Computed values

Formula, Case, Theory, no-phonon line energy for electron trapping by the defect in charge state 0 [eV], Relaxation energy for electron capture in charge state 0 [eV], Mean energy of the phonons coupled to electron capture by a center of charge 0 [meV], Lower limit of the Huang-Rhys parameter for electron capture at q = 0, Classical electron capture barrier for charge state 0 [eV], Emission maximum assuming radiative electron capture by a center of charge 0 [eV]
wolframite-type indium niobate, Mg on the In site, r2SCAN with HSE06 band edges, 3.88, 1.26, 56, 22.7, 1.35, 2.62